| crystal | symmetry | method | result |
|---|---|---|---|
| ilmenite MgSnO₃ | - | DFT-LDA | volume of the conventional unit cell (hexagonal axes, 30 atoms) 330.0 Å³; volume per atom 11.00 Å³ |
| cubic Mo₄CoRh | F4̄3m, no. 216 | HSE | unit cell volume (24 atoms) 371.6 Å³; volume per atom 15.48 Å³ |
| tetragonal MgAl₂O₄ | I4/mmm, no. 139 | r²SCAN | volume of the unit cell (14 atoms) 137.0 Å³ |
| ZnAl2Te4 | C2221 | r²SCAN | unit cell volume 901.6 Å³; number of formula units Z 4 |
| cubic Zn₂Ge | Fm3̄m, no. 225 | GGA-PBEsol | volume of the unit cell (Z = 4) 209.7 Å³ |
| Sr2CuZn | R3m | PET-OMat-S (machine-learned potential) | volume of the unit cell (hexagonal axes, 12 atoms) 392.5 Å³ |
| hexagonal MnPdAs | P6̄2m, no. 189 | r²SCAN | cell volume 145.2 Å³; number of atoms in the cell 9; volume per atom 16.13 Å³ |
| monoclinic FeCo₆Ga₃ | P2₁/m, no. 11 | SevenNet-l3i5 (machine-learned potential) | volume of the conventional unit cell 235.7 Å³; number of atoms in the cell 20 |
| rhombohedral Ta₂CSb₂ | R3̄m, no. 166 | r2SCAN+rVV10 | volume of the unit cell (hexagonal axes) 294.0 Å³; number of formula units Z 3; volume per atom 19.60 Å³ |
| orthorhombic Ga₃As₂Sb | Imm2, no. 44 | r²SCAN | unit cell volume 295.9 Å³; number of atoms in the cell 12 |
| cubic perovskite PbTiO₃ | - | r²SCAN | cell volume 60.93 Å³; number of atoms in the cell 5 |
| trigonal Cs₂CeScSe₄ | P3̄m1, no. 164 | r2SCAN+rVV10 | unit cell volume (Z = 1) 253.8 Å³; volume per atom 31.72 Å³ |
| monoclinic RuCu₃Si₃ | C2/m, no. 12 | r²SCAN | volume of the unit cell 1784 Å³; number of formula units Z 20 |
| GaAl7N8 | P3m1 | r²SCAN | unit-cell volume (16 atoms) 168.4 Å³ |
| tetragonal ZrHf₄N₅ | I4/m, no. 87 | MACE-MPA-0 (machine-learned potential) | cell volume V 235.3 Å³; number of formula units Z 2 |
| monoclinic BaMg₂SbBi | Cm, no. 8 | GGA-PBEsol | volume of the unit cell (10 atoms) 324.6 Å³; volume per atom 32.46 Å³ |
| tetragonal Al₂SbP | P4̄m2, no. 115 | PET-MAD-S 1.6+D3(BJ) (machine-learned potential) | unit cell volume (4 atoms) 97.38 Å³ |
| tetragonal ZrTiSn₂Se₂ | P4mm, no. 99 | r²SCAN | unit cell volume 127.5 Å³; number of formula units Z 1 |
| hexagonal TaNbC₂ | P6₃/mmc, no. 194 | r²SCAN | cell volume V 89.20 Å³; number of formula units Z 2; volume per atom 11.15 Å³ |
| orthorhombic Au₃Pd | Pmm2, no. 25 | EAM (force field) | unit cell volume (4 atoms) 65.82 Å³; volume per atom 16.45 Å³ |
| tetragonal Sr₂TeSe | P4/mmm, no. 123 | r²SCAN | cell volume 123.7 Å³; number of formula units Z 1 |
| CdIn4P4Se | R3m | GGA-PBEsol | volume of the unit cell (hexagonal axes) 776.9 Å³; number of atoms in the cell 30 |
| rhombohedral ScSb₃S₆ | R3̄, no. 148 | r²SCAN | unit cell volume (hexagonal axes) 1584 Å³; number of formula units Z 6; volume per atom 26.40 Å³ |
| rhombohedral Sc₄Cu₂ZnAl | R3̄m, no. 166 | PET-MAD-S 1.6 (machine-learned potential) | unit cell volume (hexagonal axes) 431.0 Å³; number of formula units Z 3 |
| rhombohedral Cs₄BaSn₃Se₉ | R3, no. 146 | r2SCAN+rVV10 | cell volume V (hexagonal axes) 1842 Å³; number of atoms in the cell 51 |
| tetragonal LaNiRuP₂ | I4̄m2, no. 119 | r²SCAN | cell volume V 171.2 Å³; number of atoms in the cell 10 |
| rhombohedral GaB₄As₃P₂ | R3m, no. 160 | GFN1-xTB (tight binding) | volume of the conventional unit cell (hexagonal axes) 434.1 Å³; number of formula units Z 3; volume per atom 14.47 Å³ |
| tetragonal YTaPb | P4/nmm, no. 129 | HISS | cell volume V (6 atoms) 145.0 Å³ |
| orthorhombic CuAlS₂ | Fdd2, no. 43 | r²SCAN | unit cell volume 586.4 Å³; number of atoms in the cell 32 |
| rhombohedral V₂GeC | R3m, no. 160 | r²SCAN | unit-cell volume (hexagonal axes) 140.3 Å³; number of formula units Z 3 |
| hexagonal Sc₆FeAl₂ | P6̄2m, no. 189 | r²SCAN | unit cell volume (Z = 1) 191.2 Å³ |
| monoclinic GeSi₃ | P2/m, no. 10 | r²SCAN | unit cell volume (8 atoms) 165.8 Å³; volume per atom 20.73 Å³ |